| Formula | Space group | Functional | Unit cell volume [Å³] | Number of atoms in the cell |
|---|---|---|---|---|
| Cd2GeSiAs3P | P1 | PET-OMAD-S (machine-learned potential) | 188.7 | 8 |